Simulation summary

Within Boltzmann equation in the hybrid HSE06, Hf7 O16 Sr2 in R-3, No. 148 is found to have a ratio of coherences' conductivity κC to total lattice thermal conductivity at 300 K (Boltzmann equation, HSE06) of 11.40 %, a κph anisotropy ratio (max/min, 300 K, HSE06-BTE) of 1.18, a min. principal κL (300 K, BTE, HSE06) of 5.34 W/(m·K), an average phonon linewidth as a percentage of frequency at 300 K from a BTE calculation at the HSE06 level of 2.43 %, a direction-averaged lattice thermal conductivity κ_lat at 300 K from the HSE06 phonon BTE of 5.66 W/(m·K) and an orientation-averaged phonon thermal conductivity at 300 K for a crystallite size of 20 nm, calculated with the HSE06 hybrid functional of 2.42 W/(m·K).